Calculated properties

## hexagonal Mn3Sn2Ge (P6/mmm)
DFT (r2SCAN) results
states at Fermi level with spin-orbit coupling: 0.38 per eV per atom

## trigonal MgCdInAsSe2 (P3m1), bands: hse06, direction: fastest, kelvin: 300, field: 100, length: 50
ensemble Monte Carlo (on r2SCAN's valleys corrected by HSE06) results
maximum drift velocity of electrons: 2.23 10⁷ cm/s
field at which electrons reach 90% of their maximum velocity: 13 kV/cm
field at the electrons' peak velocity: 18 kV/cm
fall of the electrons' velocity between the field of its maximum and twice that field: 28 %
drift velocity of electrons at 100 kV/cm: 0.82 10⁷ cm/s
mean energy of electrons at 100 kV/cm: 1.228 eV

## triclinic C12H30N8O6Pt (P-1)
r2SCAN + SOC results
valence spin splitting: 0.00 meV
valence spin splitting coefficient α: 0.00 eV Å
conduction spin splitting: 0.00 meV
conduction spin splitting coefficient α: 0.00 eV Å

## crystalline W3ZrN4/amorphous Al2O3
r2SCAN with HSE06 band edges results
remark: a learned potential made the glass; doubtful
hole barrier: 3.767 eV

## RbTbZnTe3 (Cmcm)
r2SCAN+rVV10 results
bulk over shear modulus: 1.78
longitudinal sound speed: 2.69 km/s
transverse sound speed: 1.53 km/s
mean sound speed: 1.70 km/s
Debye temperature: 156 K
minimum lattice thermal conductivity: 0.31 W/(m K)

## hexagonal HfZrCu2Ga2 (P-6m2)
r2SCAN with the coupling to phonons results
Sommerfeld coefficient γ in r2SCAN: 3.61 mJ/(mol K²)

## V3Ga2Al (Cmmm)
DFT (r2SCAN) results
remark: The state that began with all its spins parallel has lost its moments, and lies 75 meV per spin above this order in r2SCAN, which is far less than parallel spins do in the model. So its spins don't follow the model, and none of these values can be relied on
Neel temperature: 1560 K
mean field temperature: 2040 K
Curie Weiss temperature: -1610 K
magnon bandwidth: 669 meV

## Eu2SiN3 (Cmce)
DFT (r2SCAN) results
calculated whole band gap of the insulating spin: 2.75 eV

## monoclinic LuMoO4 (C2/c)
r2SCAN+U results
remark: without LO-TO splitting
highest zone-center phonon: 808 cm⁻¹

## tetragonal Nb7Ru(100) (I4/mmm), 6.9 Å thick film
HSE12s results
calculated band gap: 0.0 eV

## tetragonal Rb2KTeH (P4/mmm)
SevenNet-l3i5 (machine-learned potential) results
shear modulus (Hill average): 10.68 GPa
Young's modulus (Hill average): 27.47 GPa
elastic constant C11: 34.15 GPa
elastic constant C12: 13.44 GPa
elastic constant C13: 16.20 GPa
elastic constant C33: 33.11 GPa

## orthorhombic Ti2ZnB2(010) (Cmmm), terminated by Ti over B
DFT (r2SCAN) results
work function: 3.4 eV